We ran vdW-DF-cx on Ba2MgSb2 in P-3m1 and found that its cell volume is 193.9 Å³ and its number of formula units Z is 1.
When rock-salt tin monosulfide in Fm-3m is calculated with r2SCAN, the cell volume (8 atoms) is 196.3 Å³.
When Na2Pd3O4 in Immm is calculated with MACE-MPA-0 (machine-learned potential), the cell volume is 226.2 Å³ and the number of formula units Z is 2.
When As3Cs2 in Fmmm is calculated with PBEsol+D3(BJ), the cell volume is 1433 Å³ and the number of atoms in the cell is 40.
When BiSe4Y6 in Cmcm is calculated with r2SCAN, the cell volume (44 atoms) is 1136 Å³ and the volume per atom is 25.82 Å³.
When AsBi2O8P in C2 is calculated with PBE, the cell volume is 357.5 Å³ and the number of formula units Z is 2.
We ran PBEsol on In2Ni in I4/mcm and found that its cell volume is 216.4 Å³ and its number of formula units Z is 4.
We ran r2SCAN on Hg2Mg3SSe4 in Cm and found that its cell volume (20 atoms) is 536.5 Å³ and its volume per atom is 26.82 Å³.